Compound & Space group & Functional & Result \\
\hline
rhombohedral Cs2AlTe3O12 & R-3m & r2SCAN meta-GGA & Al 3p PDOS at EF (states/eV/Al atom) 0.011; Te 5s PDOS at EF (states/eV/Te atom) 0.001; Te 5p PDOS at EF (states/eV/Te atom) 0.011; O 2p PDOS at EF (states/eV/O atom) 0.43 \\
monoclinic Au6Ga2Ge & C2/m & r2SCAN meta-GGA & Au 5d PDOS at EF (states/eV/Au atom) 0.093; Ga 4s PDOS at EF (states/eV/Ga atom) 0.13; Ga 4p PDOS at EF (states/eV/Ga atom) 0.30; Ge 4s PDOS at EF (states/eV/Ge atom) 0.089; Ge 4p PDOS at EF (states/eV/Ge atom) 0.42 \\
orthorhombic La5Si2Te2 & Cmce & r2SCAN+rVV10 & La 5d PDOS at EF (states/eV/La atom) 0.72; La 4f PDOS at EF (states/eV/La atom) 0.066; Si 3p PDOS at EF (states/eV/Si atom) 0.13; Te 5s PDOS at EF (states/eV/Te atom) 0.008; Te 5p PDOS at EF (states/eV/Te atom) 0.056 \\
hexagonal Mg9Cu2Al3Si7 & P-6 & r2SCAN meta-GGA & Cu 3d PDOS at EF (states/eV/Cu atom) 0.050; Al 3p PDOS at EF (states/eV/Al atom) 0.072; Si 3p PDOS at EF (states/eV/Si atom) 0.29 \\
orthorhombic HfZr7 & Immm & r2SCAN meta-GGA & Hf 5d PDOS at EF (states/eV/Hf atom) 1.04; Zr 4d PDOS at EF (states/eV/Zr atom) 0.86 \\
tetragonal Sc12CuIn3 & P4/mmm & r2SCAN meta-GGA & Sc 3d PDOS at EF (states/eV/Sc atom) 0.83; Cu 3d PDOS at EF (states/eV/Cu atom) 0.13; In 5s PDOS at EF (states/eV/In atom) 0.005; In 5p PDOS at EF (states/eV/In atom) 0.18 \\
monoclinic Ti4V2In5 & P2/m & r2SCAN meta-GGA & Ti 3d PDOS at EF (states/eV/Ti atom) 0.56; V 3d PDOS at EF (states/eV/V atom) 0.34; In 5s PDOS at EF (states/eV/In atom) 0.014; In 5p PDOS at EF (states/eV/In atom) 0.14 \\
tetragonal La4Cu3O4S4 & I-42m & r2SCAN meta-GGA & La 5d PDOS at EF (states/eV/La atom) 0.048; La 4f PDOS at EF (states/eV/La atom) 0.022; Cu 3d PDOS at EF (states/eV/Cu atom) 0.83; O 2p PDOS at EF (states/eV/O atom) 0.051; S 3p PDOS at EF (states/eV/S atom) 0.80 \\
monoclinic Mg6Pt5Cu & P2/m & r2SCAN meta-GGA & Pt 5d PDOS at EF (states/eV/Pt atom) 0.12; Cu 3d PDOS at EF (states/eV/Cu atom) 0.068 \\
tetragonal Y5Cu2Te & I4/mcm & r2SCAN meta-GGA & Y 4d PDOS at EF (states/eV/Y atom) 0.71; Cu 3d PDOS at EF (states/eV/Cu atom) 0.067; Te 5s PDOS at EF (states/eV/Te atom) 0.006; Te 5p PDOS at EF (states/eV/Te atom) 0.043 \\
cubic NbFeCoZn & F-43m & r2SCAN meta-GGA & Nb 4d PDOS at EF (states/eV/Nb atom) 0.25; Fe 3d PDOS at EF (states/eV/Fe atom) 0.79; Co 3d PDOS at EF (states/eV/Co atom) 0.37; Zn 3d PDOS at EF (states/eV/Zn atom) 0.015 \\
orthorhombic La4NiGe3 & Pmm2 & r2SCAN meta-GGA & La 5d PDOS at EF (states/eV/La atom) 0.84; La 4f PDOS at EF (states/eV/La atom) 0.093; Ni 3d PDOS at EF (states/eV/Ni atom) 0.53; Ge 4s PDOS at EF (states/eV/Ge atom) 0.025; Ge 4p PDOS at EF (states/eV/Ge atom) 0.35 \\
Nb6CP2 & C2/m & r2SCAN meta-GGA & Nb 4d PDOS at EF (states/eV/Nb atom) 0.54; C 2p PDOS at EF (states/eV/C atom) 0.075; P 3p PDOS at EF (states/eV/P atom) 0.080 \\
hexagonal Y3Mg3Rh2Pt & P-62m & r2SCAN meta-GGA & Y 4d PDOS at EF (states/eV/Y atom) 0.94; Rh 4d PDOS at EF (states/eV/Rh atom) 0.38; Pt 5d PDOS at EF (states/eV/Pt atom) 0.14 \\
orthorhombic TaZnAl4 & Pmmm & r2SCAN meta-GGA & Ta 5d PDOS at EF (states/eV/Ta atom) 0.75; Zn 3d PDOS at EF (states/eV/Zn atom) 0.011; Al 3p PDOS at EF (states/eV/Al atom) 0.17 \\
Ba2PdP & P21/m & r2SCAN+rVV10 & Ba 5d PDOS at EF (states/eV/Ba atom) 0.75; Pd 4d PDOS at EF (states/eV/Pd atom) 0.19; P 3p PDOS at EF (states/eV/P atom) 0.36 \\
tetragonal Sn3PSe2 & I4/mmm & r2SCAN+rVV10 & Sn 5s PDOS at EF (states/eV/Sn atom) 0.16; Sn 5p PDOS at EF (states/eV/Sn atom) 0.17; P 3p PDOS at EF (states/eV/P atom) 0.50; Se 4p PDOS at EF (states/eV/Se atom) 0.22 \\
BiSn4TeSe2 & P2/m & r2SCAN+rVV10 & Se 4p PDOS at EF (states/eV/Se atom) 0.40 \\
monoclinic Ag3AuI8 & C2/m & r2SCAN+rVV10 & Ag 4d PDOS at EF (states/eV/Ag atom) 0.35; Au 5d PDOS at EF (states/eV/Au atom) 0.35; I 5p PDOS at EF (states/eV/I atom) 0.70 \\
hexagonal Ti2RhAuAl2 & P-6m2 & r2SCAN meta-GGA & Ti 3d PDOS at EF (states/eV/Ti atom) 0.84; Rh 4d PDOS at EF (states/eV/Rh atom) 0.32; Au 5d PDOS at EF (states/eV/Au atom) 0.10; Al 3p PDOS at EF (states/eV/Al atom) 0.25 \\
Sr2Pd6InP & Pmmn & r2SCAN meta-GGA & Sr 4d PDOS at EF (states/eV/Sr atom) 0.19; Pd 4d PDOS at EF (states/eV/Pd atom) 0.25; In 5s PDOS at EF (states/eV/In atom) 0.007; In 5p PDOS at EF (states/eV/In atom) 0.60; P 3p PDOS at EF (states/eV/P atom) 0.63 \\
monoclinic Sc4Mg5Pd2 & P2/m & r2SCAN meta-GGA & Sc 3d PDOS at EF (states/eV/Sc atom) 1.15; Pd 4d PDOS at EF (states/eV/Pd atom) 0.094 \\
orthorhombic Hf3MnIr2 & Cmmm & r2SCAN meta-GGA & Hf 5d PDOS at EF (states/eV/Hf atom) 0.27; Mn 3d PDOS at EF (states/eV/Mn atom) 0.13; Ir 5d PDOS at EF (states/eV/Ir atom) 0.23 \\
tetragonal Ca6As3O2 & I4/mmm & r2SCAN meta-GGA & Ca 3d PDOS at EF (states/eV/Ca atom) 0.12; As 4s PDOS at EF (states/eV/As atom) 0.002; As 4p PDOS at EF (states/eV/As atom) 1.22; O 2p PDOS at EF (states/eV/O atom) 0.089 \\
tetragonal Sr2Eu2P2O & I4/mmm & r2SCAN+rVV10 & Sr 4d PDOS at EF (states/eV/Sr atom) 0.053; Eu 5d PDOS at EF (states/eV/Eu atom) 0.036; Eu 4f PDOS at EF (states/eV/Eu atom) 0.17; P 3p PDOS at EF (states/eV/P atom) 0.009; O 2p PDOS at EF (states/eV/O atom) 0.020 \\
rhombohedral Sr2Ir3Ge & R-3m & r2SCAN meta-GGA & Sr 4d PDOS at EF (states/eV/Sr atom) 0.14; Ir 5d PDOS at EF (states/eV/Ir atom) 0.74; Ge 4s PDOS at EF (states/eV/Ge atom) 0.075; Ge 4p PDOS at EF (states/eV/Ge atom) 0.26 \\
Zr5Mn4Fe & P4/mmm & r2SCAN meta-GGA & Zr 4d PDOS at EF (states/eV/Zr atom) 0.80; Mn 3d PDOS at EF (states/eV/Mn atom) 0.77; Fe 3d PDOS at EF (states/eV/Fe atom) 0.62 \\
monoclinic Sr2Pt2Ag & C2/c & r2SCAN meta-GGA & Sr 4d PDOS at EF (states/eV/Sr atom) 0.26; Pt 5d PDOS at EF (states/eV/Pt atom) 0.16; Ag 4d PDOS at EF (states/eV/Ag atom) 0.044 \\
rhombohedral Cs2PaTe3O12 & R-3m & r2SCAN meta-GGA & Pa 6d PDOS at EF (states/eV/Pa atom) 0.045; Pa 5f PDOS at EF (states/eV/Pa atom) 0.19; Te 5s PDOS at EF (states/eV/Te atom) 0.15; Te 5p PDOS at EF (states/eV/Te atom) 0.016; O 2p PDOS at EF (states/eV/O atom) 0.047 \\
rhombohedral Fe3Co4 & R-3m & r2SCAN meta-GGA & Fe 3d PDOS at EF (states/eV/Fe atom) 0.27; Co 3d PDOS at EF (states/eV/Co atom) 0.45 \\
monoclinic Li4RhIn & P2_1/m & r2SCAN meta-GGA & Rh 4d PDOS at EF (states/eV/Rh atom) 0.68; In 5s PDOS at EF (states/eV/In atom) 0.037; In 5p PDOS at EF (states/eV/In atom) 1.07 \\
tetragonal VCoIr6 & P4/mmm & r2SCAN meta-GGA & V 3d PDOS at EF (states/eV/V atom) 0.79; Co 3d PDOS at EF (states/eV/Co atom) 1.25; Ir 5d PDOS at EF (states/eV/Ir atom) 0.62 \\